Computed values

[PET-OMat-S (machine-learned potential)] Zr2MnZn (space group P4/mmm): unit cell volume (4 atoms) = 69.41 Å³
[BEEF-vdW] La4CoBi2 (space group Cmmm): unit cell volume = 442.7 Å³, number of atoms in the cell = 14